Crystal	Space group	Case	Functional	Vacuum work function [eV]
SrCu7O12	No. 204	(100) surface	DFT-r2SCAN	6.0
La2CuAl7	No. 99	(112) surface, outermost layer a half-occupied layer of Al, subsurface CuAl	DFT-r2SCAN	4.0
Ca3BiO6	No. 148	(11-23) surface, outermost layer Bi, subsurface O	DFT-r2SCAN	5.1
Zr6FeSb2	No. 189	(11-20) surface, outermost layer Zr, subsurface 2 Zr	DFT-r2SCAN	3.5